DFT results

Within r²SCAN+U+rVV10, CrWF7 (chromium tungsten fluoride) (space group P21) is found to have an E_form of -2.81 eV per atom.
Within r²SCAN+rVV10, TaCo3CuAs4 (tantalum cobalt copper arsenide) (space group P21/m) (remark: the magnetic order is undecided) is found to have a maximum on-site magnetic moment of 0.54 μB, a μ_0M_s of 0.00 T, an absolute spin polarisation at the Fermi level of 0.00 % and an energy of the lowest non-ferromagnetic order relative to the ferromagnetic state of -3 meV per magnetic atom.